Computed values

Q: What does r²SCAN give for Co3MnTe4 (No. 215) (temp. 300 K)?
A: The upper cut-off frequency enclosing 50% of the integrated spectral thermal conductivity κ(ω) is 34 cm⁻¹ and the upper cut-off frequency enclosing 90% of the integrated spectral thermal conductivity κ(ω) is 67 cm⁻¹.

Task: estimate the r²SCAN result for Hf3ZrO8 (No. 2) (temp. 300 K).
Answer: upper cut-off frequency enclosing 50% of the integrated spectral thermal conductivity κ(ω) 70 cm⁻¹ and upper cut-off frequency enclosing 90% of the integrated spectral thermal conductivity κ(ω) 248 cm⁻¹

Q: What does r2SCAN+rVV10 give for Te2O3F2 (No. 2) (temp. 300 K)?
A: The upper cut-off frequency enclosing 50% of the integrated spectral thermal conductivity κ(ω) is 45 cm⁻¹ and the upper cut-off frequency enclosing 90% of the integrated spectral thermal conductivity κ(ω) is 214 cm⁻¹.

Task: estimate the r2SCAN+rVV10 result for Pb2BiAuTe2S3 (No. 59) (temp. 300 K).
Answer: upper cut-off frequency enclosing 50% of the integrated spectral thermal conductivity κ(ω) 42 cm⁻¹ and upper cut-off frequency enclosing 90% of the integrated spectral thermal conductivity κ(ω) 147 cm⁻¹

Q: What does r²SCAN give for magnesium metavanadate (MgV2O6) (No. 15) (temp. 600 K)?
A: The upper cut-off frequency enclosing 50% of the integrated spectral thermal conductivity κ(ω) is 115 cm⁻¹ and the upper cut-off frequency enclosing 90% of the integrated spectral thermal conductivity κ(ω) is 776 cm⁻¹.

Task: estimate the r²SCAN result for MgIn2F8 (No. 12) (temp. 300 K).
Answer: upper cut-off frequency enclosing 50% of the integrated spectral thermal conductivity κ(ω) 61 cm⁻¹ and upper cut-off frequency enclosing 90% of the integrated spectral thermal conductivity κ(ω) 184 cm⁻¹

Q: What does r2SCAN+U give for Sr2FeAlO6 (No. 123) (temp. 600 K)?
A: The upper cut-off frequency enclosing 50% of the integrated spectral thermal conductivity κ(ω) is 101 cm⁻¹ and the upper cut-off frequency enclosing 90% of the integrated spectral thermal conductivity κ(ω) is 377 cm⁻¹.

Q: What does r2SCAN+rVV10 give for InAlS3 (Cmc21) (at 300 K)?
A: The upper cut-off frequency enclosing 50% of the integrated spectral thermal conductivity κ(ω) is 56 cm⁻¹ and the upper cut-off frequency enclosing 90% of the integrated spectral thermal conductivity κ(ω) is 123 cm⁻¹.

Q: What does r²SCAN give for stannite Cu2MnSnSe4 (I-42m) (at 300 K)?
A: The upper cut-off frequency enclosing 50% of the integrated spectral thermal conductivity κ(ω) is 26 cm⁻¹ and the upper cut-off frequency enclosing 90% of the integrated spectral thermal conductivity κ(ω) is 70 cm⁻¹.

Task: estimate the r²SCAN result for BaGeB2Se6 (No. 1) (temp. 300 K).
Answer: upper cut-off frequency enclosing 50% of the integrated spectral thermal conductivity κ(ω) 33 cm⁻¹ and upper cut-off frequency enclosing 90% of the integrated spectral thermal conductivity κ(ω) 98 cm⁻¹

Q: What does r²SCAN give for Zn3Al2S6 (No. 146) (temp. 600 K)?
A: The upper cut-off frequency enclosing 50% of the integrated spectral thermal conductivity κ(ω) is 41 cm⁻¹ and the upper cut-off frequency enclosing 90% of the integrated spectral thermal conductivity κ(ω) is 87 cm⁻¹.

Task: estimate the r²SCAN result for cerium fluorosulfide (CeSF) (No. 129) (temp. 300 K).
Answer: upper cut-off frequency enclosing 50% of the integrated spectral thermal conductivity κ(ω) 66 cm⁻¹ and upper cut-off frequency enclosing 90% of the integrated spectral thermal conductivity κ(ω) 192 cm⁻¹

Task: estimate the r2SCAN+rVV10 result for CoFeS2 (No. 39) (temp. 600 K).
Answer: upper cut-off frequency enclosing 50% of the integrated spectral thermal conductivity κ(ω) 52 cm⁻¹ and upper cut-off frequency enclosing 90% of the integrated spectral thermal conductivity κ(ω) 113 cm⁻¹

Task: estimate the r²SCAN result for aluminum sulfide (Al2S3) (No. 9) (temp. 600 K).
Answer: upper cut-off frequency enclosing 50% of the integrated spectral thermal conductivity κ(ω) 57 cm⁻¹ and upper cut-off frequency enclosing 90% of the integrated spectral thermal conductivity κ(ω) 159 cm⁻¹

Q: What does r²SCAN give for double perovskite NaLa2TaO6 (temp. 300 K)?
A: The upper cut-off frequency enclosing 50% of the integrated spectral thermal conductivity κ(ω) is 43 cm⁻¹ and the upper cut-off frequency enclosing 90% of the integrated spectral thermal conductivity κ(ω) is 159 cm⁻¹.

Task: estimate the r2SCAN+rVV10 result for FeOCl-type titanium nitride bromide (temp. 300 K).
Answer: upper cut-off frequency enclosing 50% of the integrated spectral thermal conductivity κ(ω) 70 cm⁻¹ and upper cut-off frequency enclosing 90% of the integrated spectral thermal conductivity κ(ω) 367 cm⁻¹

Q: What does r²SCAN give for CsV3O6(SeO3)2 (No. 173) (temp. 300 K)?
A: The upper cut-off frequency enclosing 50% of the integrated spectral thermal conductivity κ(ω) is 44 cm⁻¹ and the upper cut-off frequency enclosing 90% of the integrated spectral thermal conductivity κ(ω) is 199 cm⁻¹.

Task: estimate the r²SCAN result for Ca2Mg2CuP3 (No. 194) (temp. 300 K).
Answer: upper cut-off frequency enclosing 50% of the integrated spectral thermal conductivity κ(ω) 87 cm⁻¹ and upper cut-off frequency enclosing 90% of the integrated spectral thermal conductivity κ(ω) 184 cm⁻¹

Task: estimate the r²SCAN result for Pd3B (No. 62) (temp. 300 K).
Answer: upper cut-off frequency enclosing 50% of the integrated spectral thermal conductivity κ(ω) 63 cm⁻¹ and upper cut-off frequency enclosing 90% of the integrated spectral thermal conductivity κ(ω) 150 cm⁻¹

Q: What does r2SCAN+U give for nickel orthotellurate (Ni3TeO6) (No. 146) (temp. 300 K)?
A: The upper cut-off frequency enclosing 50% of the integrated spectral thermal conductivity κ(ω) is 77 cm⁻¹ and the upper cut-off frequency enclosing 90% of the integrated spectral thermal conductivity κ(ω) is 150 cm⁻¹.

Q: What does r²SCAN give for alpha-gallium oxyhydroxide (No. 62) (temp. 600 K)?
A: The upper cut-off frequency enclosing 50% of the integrated spectral thermal conductivity κ(ω) is 92 cm⁻¹ and the upper cut-off frequency enclosing 90% of the integrated spectral thermal conductivity κ(ω) is 283 cm⁻¹.

Q: What does r²SCAN give for Hf2FePtSb2 (No. 122) (temp. 600 K)?
A: The upper cut-off frequency enclosing 50% of the integrated spectral thermal conductivity κ(ω) is 56 cm⁻¹ and the upper cut-off frequency enclosing 90% of the integrated spectral thermal conductivity κ(ω) is 126 cm⁻¹.

Q: What does r²SCAN give for Cu2Cr3HfS8 (No. 53) (temp. 600 K)?
A: The upper cut-off frequency enclosing 50% of the integrated spectral thermal conductivity κ(ω) is 37 cm⁻¹ and the upper cut-off frequency enclosing 90% of the integrated spectral thermal conductivity κ(ω) is 95 cm⁻¹.

Q: What does r²SCAN give for SrMg(CO3)2 (R-3) (at 300 K)?
A: The upper cut-off frequency enclosing 50% of the integrated spectral thermal conductivity κ(ω) is 62 cm⁻¹ and the upper cut-off frequency enclosing 90% of the integrated spectral thermal conductivity κ(ω) is 227 cm⁻¹.

Task: estimate the r²SCAN result for CaBi2PdO6 (No. 146) (temp. 300 K).
Answer: upper cut-off frequency enclosing 50% of the integrated spectral thermal conductivity κ(ω) 47 cm⁻¹ and upper cut-off frequency enclosing 90% of the integrated spectral thermal conductivity κ(ω) 177 cm⁻¹

Q: What does r²SCAN give for NaCe3GeS7 (No. 173) (temp. 600 K)?
A: The upper cut-off frequency enclosing 50% of the integrated spectral thermal conductivity κ(ω) is 37 cm⁻¹ and the upper cut-off frequency enclosing 90% of the integrated spectral thermal conductivity κ(ω) is 90 cm⁻¹.

Task: estimate the r²SCAN result for YOS (No. 64) (temp. 300 K).
Answer: upper cut-off frequency enclosing 50% of the integrated spectral thermal conductivity κ(ω) 96 cm⁻¹ and upper cut-off frequency enclosing 90% of the integrated spectral thermal conductivity κ(ω) 356 cm⁻¹

Q: What does r²SCAN give for YAgGe (F-43m) (at 300 K)?
A: The upper cut-off frequency enclosing 50% of the integrated spectral thermal conductivity κ(ω) is 32 cm⁻¹ and the upper cut-off frequency enclosing 90% of the integrated spectral thermal conductivity κ(ω) is 99 cm⁻¹.

Task: estimate the r²SCAN result for Tb2Sn2O7 (Fd-3m) (at 300 K).
Answer: upper cut-off frequency enclosing 50% of the integrated spectral thermal conductivity κ(ω) 48 cm⁻¹ and upper cut-off frequency enclosing 90% of the integrated spectral thermal conductivity κ(ω) 207 cm⁻¹

Q: What does r²SCAN give for TmCuW2O8 (No. 13) (temp. 300 K)?
A: The upper cut-off frequency enclosing 50% of the integrated spectral thermal conductivity κ(ω) is 52 cm⁻¹ and the upper cut-off frequency enclosing 90% of the integrated spectral thermal conductivity κ(ω) is 337 cm⁻¹.

Task: estimate the r2SCAN+U result for MnCrTi(PO4)3 (No. 161) (temp. 300 K).
Answer: upper cut-off frequency enclosing 50% of the integrated spectral thermal conductivity κ(ω) 70 cm⁻¹ and upper cut-off frequency enclosing 90% of the integrated spectral thermal conductivity κ(ω) 188 cm⁻¹

Q: What does r²SCAN give for CdAl2SeS3 (No. 1) (temp. 600 K)?
A: The upper cut-off frequency enclosing 50% of the integrated spectral thermal conductivity κ(ω) is 32 cm⁻¹ and the upper cut-off frequency enclosing 90% of the integrated spectral thermal conductivity κ(ω) is 73 cm⁻¹.